{"compound": "Ni(001) on BaSO4(001) (baryte structure)", "method": "r2SCAN+rVV10", "remark": "this method failed a lab check: a work of adhesion's change between two substrates", "work of separation [J/m^2]": 0.670, "W_ad (capped at 2γ_metal) [J/m^2]": 0.667, "contact angle [°]": 140}
{"compound": "I41/amd SrCu2O2(100) on P4/ncc Sr3SiO5(110)", "method": "r2SCAN+rVV10", "work of separation [J/m^2]": 1.15, "shortest interatomic distance across the interface [angstrom]": 2.32, "interfacial dipole shift [eV]": 0.68}
{"compound": "Cu(111) on SrSnO3(001) (orthorhombic perovskite structure)", "method": "r2SCAN+rVV10", "remark": "this method failed a lab check: a work of adhesion's change between two substrates", "work of separation [J/m^2]": 1.52, "W_ad (capped at 2γ_metal) [J/m^2]": 1.52, "contact angle [°]": 100}
{"compound": "hexagonal Zr(0001) covered by α2-Ti₃Al(0001)", "method": "r2SCAN+rVV10", "work of separation [J/m^2]": 3.92, "shortest interatomic distance across the interface [angstrom]": 2.80, "contact potential V_c [eV]": 0.0206}
{"compound": "orthorhombic Si₂CN₄(100) covered by cubic InP(110)", "method": "r2SCAN+rVV10", "work of separation [J/m^2]": 0.99, "shortest interatomic distance across the interface [angstrom]": 1.71, "interfacial dipole shift [eV]": -0.92}
{"compound": "P6/mmm SrPd5(0001) on I4/mcm W2B(211)", "method": "r2SCAN+rVV10", "work of separation [J/m^2]": 4.57, "shortest interatomic distance across the interface [angstrom]": 2.10, "contact potential V_c [eV]": 0.201}
{"compound": "P63/mmc PtSb(10-10) on Fm-3m NaH(100)", "method": "r2SCAN+rVV10", "remark": "this method failed a lab check: work of separation", "work of separation [J/m^2]": 0.273}
{"compound": "rhombohedral LaCuO₂(01-12) covered by cubic ZnSe(100)", "method": "r2SCAN+rVV10", "work of separation [J/m^2]": 0.896, "shortest interatomic distance across the interface [angstrom]": 1.96, "interfacial dipole shift [eV]": 1.45}
{"compound": "hexagonal V₂AlC(0001) covered by cubic SrMg(111)", "method": "r2SCAN+rVV10", "work of separation [J/m^2]": 2.60, "shortest interatomic distance across the interface [angstrom]": 2.81, "contact potential V_c [eV]": -1.88}
{"compound": "Au(001) in contact with Al₂SiO₅(001)", "method": "r2SCAN+rVV10", "remark": "this method failed a lab check: a work of adhesion's change between two substrates", "work of separation [J/m^2]": 0.73, "W_ad (capped at 2γ_metal) [J/m^2]": 0.73, "contact angle [°]": 119}
{"compound": "I4/mmm Sr2ZnN2(001) on Fm-3m MgSe(100)", "method": "r2SCAN+rVV10", "work of separation [J/m^2]": 1.09, "shortest interatomic distance across the interface [angstrom]": 2.35, "interfacial dipole shift [eV]": -3.93}
{"compound": "monoclinic BiO₂(11-1) covered by cubic CaO(100)", "method": "r2SCAN+rVV10", "work of separation [J/m^2]": 0.674, "shortest interatomic distance across the interface [angstrom]": 2.35, "interfacial dipole shift [eV]": -0.974}
{"compound": "P4/nmm SmSF(001) on Fm-3m NaCl(100), fit 2", "method": "r2SCAN+rVV10", "work of separation [J/m^2]": 0.229, "shortest interatomic distance across the interface [angstrom]": 3.01, "interfacial dipole shift [eV]": 0.747}
{"compound": "rhombohedral KPrS₂(10-14) covered by cubic CoGa(110)", "method": "r2SCAN+rVV10", "remark": "this method failed a lab check: work of separation", "work of separation [J/m^2]": 0.90}
{"compound": "R-3m B13C2(01-15) on Fm-3m MgO(100)", "method": "r2SCAN+rVV10", "remark": "this method failed a lab check: work of separation", "work of separation [J/m^2]": 1.32}
{"compound": "TiO₂(112) [I4₁/amd] covered by orthorhombic SrRuO₃(010)", "method": "r2SCAN+rVV10", "remark": "this method failed a lab check: work of separation", "work of separation [J/m^2]": 1.59}
{"compound": "cubic Pd₃Sn(100) covered by orthorhombic AuSn₄(010)", "method": "r2SCAN+rVV10", "work of separation [J/m^2]": 2.95, "shortest interatomic distance across the interface [angstrom]": 2.66, "contact potential V_c [eV]": -0.87}
{"compound": "orthorhombic K₂S₃(110) covered by half-Heusler TmNiSb(110)", "method": "r2SCAN+rVV10", "work of separation [J/m^2]": 1.00, "shortest interatomic distance across the interface [angstrom]": 2.25, "interfacial dipole shift [eV]": 0.21}
{"compound": "cubic BaSnO₃(110) covered by tetragonal BiOI(001), lattice match 2", "method": "r2SCAN+rVV10", "work of separation [J/m^2]": 0.335, "shortest interatomic distance across the interface [angstrom]": 3.35, "interfacial dipole shift [eV]": 0.0739}
{"compound": "cubic Ge(110) covered by cubic CuBr(110)", "method": "r2SCAN+rVV10", "work of separation [J/m^2]": 0.996, "shortest interatomic distance across the interface [angstrom]": 2.28, "interfacial dipole shift [eV]": 0.00575}
{"compound": "Fm-3m SnTe(111) on R-3c Ga2O3(0001)", "method": "r2SCAN+rVV10", "work of separation [J/m^2]": 0.657, "shortest interatomic distance across the interface [angstrom]": 2.28, "interfacial dipole shift [eV]": 0.290}
{"compound": "tetragonal TlInTe₂(110) covered by tetragonal YPO₄(100)", "method": "r2SCAN+rVV10", "work of separation [J/m^2]": 0.408, "shortest interatomic distance across the interface [angstrom]": 2.70, "interfacial dipole shift [eV]": 0.129}
{"compound": "orthorhombic CoB(001) covered by trigonal NiTe₂(0001)", "method": "r2SCAN+rVV10", "work of separation [J/m^2]": 1.68, "shortest interatomic distance across the interface [angstrom]": 2.30, "contact potential V_c [eV]": -0.51}
{"compound": "monoclinic MgV₂O₆(201) covered by tetragonal Hf₃Si₂(110)", "method": "r2SCAN+rVV10", "remark": "this method failed a lab check: work of separation", "work of separation [J/m^2]": 4.86}